* Rb2SrCdP2 (P-4m2): WC volume 30.3 Å³/atom
* hexagonal CaNi$_5$ (P6/mmm, no. 191): r²SCAN + spin-orbit coupling magnetic anisotropy constant 1.08 MJ/m³, magnetic anisotropy energy 0.11 meV per magnetic atom, magnetic anisotropy field 7.4 T, magnetic hardness parameter 3.17, bound on the energy product 27 kJ/m³, spin magnetisation 0.37 T
* CuPdO2 (Pmna), temperature: 300: Boltzmann equation in PET-OMat, on a structure that the potential relaxed and DFT didn't (remark: without scattering by spins) lattice thermal conductivity along b at 300 K by the Boltzmann equation in a learned potential 30.23 W/(m K), lattice thermal conductivity along c at 300 K by the Boltzmann equation in a learned potential 36.01 W/(m K)
* ZrO$_2$(110) [P2$_1$/c]/Ti(10-10) [P6$_3$/mmc], which rearranged: r²SCAN+rVV10 (remark: an idealized interface; this method failed its lab check) inverse interface capacitance with frozen ions -1.7 m²/F, added equivalent oxide thickness with frozen ions -0.6 Å
* orthorhombic CrCoH (Pmma, no. 51): r2SCAN mean Bader basin volume (Cr) 9.6 Å³, mean Bader basin volume (Co) 11.8 Å³, mean Bader basin volume (H) 3.5 Å³
* monoclinic chromium thiophosphate (C2/m, no. 12), at 300 K: r²SCAN+rVV10 frequency below which heat is carried (50%) 54 cm-1, frequency below which heat is carried (90%) 145 cm-1
* Ga2Al5P4As3 (R3m): PET-MAD-S 1.6 (machine-learned potential) volume 21.5 Å³/atom
* triclinic C$_{13}$H$_{15}$N$_3$O$_2$ (P-1, no. 2): r²SCAN+rVV10 energy above hull 184 meV/atom, cohesive energy 4.87 eV/atom, density 1.44 g/cm³
* Ge4SeS3 (P-1), Se vacancy, in the growth that favours it most: r²SCAN+rVV10 with HSE06 band edges (remark: further charges may be stable) formation energy with Fermi level at valence band top (charge +2) 0.89 eV, formation energy with Fermi level at valence band top (charge +1) 1.40 eV, formation energy with Fermi level at valence band top (charge 0) 1.75 eV, formation energy with Fermi level at valence band top (charge -1) 2.80 eV, formation energy with Fermi level at valence band top (charge -2) 3.88 eV
* rhombohedral Y$_8$P$_3$NS$_3$ (R-3m, no. 166): r2SCAN elastic constant (C11) 162 GPa, elastic constant (C12) 45.3 GPa, elastic constant (C13) 60.2 GPa, elastic constant (C33) 154 GPa, elastic constant (C44) 75.5 GPa, elastic constant (C14) -20.4 GPa
* monoclinic LuHOSe (P2$_1$/m, no. 11), (0 1 0) face, 3.9 Å film: TASK calculated smallest direct gap 4.329 eV
* tetragonal Y$_6$Al$_2$CN (P4/mmm, no. 123): LAK (remark: doubtful: it includes the strain energy of another functional's geometry) energy of formation -0.79 eV/atom
* tetragonal ordered In$_{0.5}$Al$_{0.5}$P (P-4m2, no. 115), V$_{P}$: DD-RSH-CAM zero phonon line (hole capture at charge 0) 1.58 eV, relaxation energy (hole capture at charge 0) 0.32 eV, mean phonon energy (hole capture at charge 0) 26 meV, lower bound on the Huang Rhys factor (hole capture at charge 0) 12.3, classical barrier to nonradiative capture (hole capture at charge 0) 1.22 eV, emission peak if radiative (hole capture at charge 0) 1.26 eV
* YScO$_3$(001) [Pnma]/Sb$_2$Se$_3$(100) [Pnma]: r²SCAN+rVV10 work of separation 0.645 J/m², shortest distance across 2.10 Å, interface dipole -0.571 eV
* monoclinic PbMnBr$_4$ (P2/m, no. 10), nanosheet, 1 layer: HSE06+D3 cleavage energy 0.13 J/m2
* trigonal CdMg$_5$Se$_6$ (P3m1, no. 156): r2SCAN bulk modulus 51 GPa
* Ba7Zr(BO3)6 (R-3): HSE06 electronic permittivity 3.02, refractive index 1.74, birefringence 0.014, reflectance below the gap 0.073, electronic polarisability 46.5 Å³ per formula unit
* monoclinic bismuth pyrotitanate (C2/m, no. 12), Sn$_{Bi}$, in the growth that favours it most: r²SCAN with HSE06 band edges formation energy with Fermi level at valence band top (charge +1) -1.40 eV, formation energy with Fermi level at valence band top (charge 0) 1.60 eV, formation energy with Fermi level at valence band top (charge -1) 3.51 eV
* tetragonal LaCoSb (I4$_1$md, no. 109), on the lattice of LaCoAs: SevenNet-l3i5 (machine-learned potential) elastic constant C11 168.6 GPa, elastic constant C12 136.3 GPa, elastic constant C13 178.3 GPa, elastic constant C33 229.7 GPa, elastic constant C44 -14.87 GPa
* Ca2In2S5 (P-3m1): r²SCAN+rVV10 hole mass (in the ab plane) 0.90 m_e
* tetragonal Mg$_3$Zn$_2$Ga (P4/mmm, no. 123): r2SCAN (remark: metallic, and in good metals electrons carry most of the heat) bulk over shear modulus 2.57, longitudinal sound speed 4.48 km/s, transverse sound speed 2.27 km/s, mean sound speed 2.54 km/s, Debye temperature 290 K, minimum lattice thermal conductivity 0.74 W/(m K)
* rhombohedral K$_2$Sm$_2$IrO$_7$ (R-3c, no. 167): r²SCAN shifted to the HSE06 gap refractive index at 589 nm (across c) 3.05, refractive index at 589 nm (along c) 2.99
* triclinic C$_{26}$H$_{32}$N$_2$O$_8$ (P-1, no. 2): r²SCAN+rVV10 nearest neighbours (H–O) 1.01 Å, nearest neighbours (C–H) 1.08 Å, nearest neighbours (C–O) 1.22 Å, nearest neighbours (C–N) 1.33 Å
* La(110) [Fm-3m] on a BaMgF$_4$(010) [Cmc2$_1$] substrate: r²SCAN+rVV10 with HSE06 band edges (remark: this method failed a lab check: a barrier's change between two metals on one substrate) electron barrier 1.53 eV, hole barrier 7.94 eV